Simulation summary

We ran r2SCAN+U+rVV10 on rhombohedral RbNa₂VCl₆ (R3) and found that its saturation magnetization is 0.089 T.
We ran DFT-r2SCAN on tetragonal VFeGa (I4mm) and found that its saturation magnetization is 0.20 T and its Fermi-level spin polarization is -5 %.
We ran r2SCAN+U on orthorhombic ZnNiRhO₄ (Imma) and found that its saturation magnetization is 0.16 T and its Fermi-level spin polarization is 100 %.
When monoclinic KCuFeCl₅ (C2/c) is calculated with r2SCAN+U+rVV10, the saturation magnetization is 0.30 T.